Calculated properties

compound  space group  functional  remark  result
monoclinic Bi4 Ti1  C2/c  GGA-PBEsol  doubtful: it relaxed to a cell whose proportions differ from the given one's by over 8%  volume of the conventional unit cell (Z = 4) 556.9 Å³
CsCl-type HfRu  -  r2SCAN meta-GGA  -  unit cell volume 33.54 Å³; number of atoms in the cell 2